Ga$_6$Sb$_4$AsP (space group #8) by DFT-PBEsol => cell volume V 622.2 Å³, number of formula units Z 2
Zr$_2$V$_3$Pt (space group #194) by DFT-PBEsol => cell volume V (Z = 2) 194.1 Å³